Al2RhSe5 in Pmn21 / r2SCAN+rVV10 / conventional cell volume (80 atoms) 1864 Å³
zincblende mercury(II) telluride / AM05 / conventional cell volume 281.3 Å³ / number of atoms in the cell 8
SnGeTe2 in P4/mmm / r2SCAN / conventional cell volume 118.3 Å³ / number of formula units Z 1
BaPbLu4O8 in Amm2 / r2SCAN / conventional cell volume (Z = 2) 412.7 Å³ / volume per atom 14.74 Å³